{"compound": "1T-HfS2", "space_group": "P-3m1", "system": "Ta_Hf defect, in the growth that favours it most", "method": "r2SCAN+rVV10 with HSE06 band edges", "E_form at the VBM (q = +1) [eV]": -0.65, "E_form at the VBM (q = 0) [eV]": 0.54, "E_form at the VBM (q = -1) [eV]": 2.51}
{"compound": "CuGaOS", "space_group": "P2_1/c", "system": "Mg_Ga defect, in the growth that favours it most", "method": "r2SCAN with HSE06 band edges", "E_form at the VBM (q = 0) [eV]": 1.11, "E_form at the VBM (q = -1) [eV]": 1.24}
{"compound": "ordered ZnTe0.25Se0.75", "space_group": "R3m", "system": "Li_Zn defect, site 3a at 0 0 0.75, in the growth that favours it most", "method": "r2SCAN+rVV10 with HSE06 band edges", "E_form at the VBM (q = 0) [eV]": 0.48, "E_form at the VBM (q = -1) [eV]": 0.56}
{"compound": "C14H13N5O5", "space_group": "P-1", "system": "Va_H defect, site 2i at 0.32 0.48 0.48, in equilibrium with the phases into which the crystal would decompose", "method": "r2SCAN+rVV10 with HSE06 band edges", "remark": "further charges may be stable", "E_form at the VBM (q = +1) [eV]": 0.07, "E_form at the VBM (q = 0) [eV]": 0.92}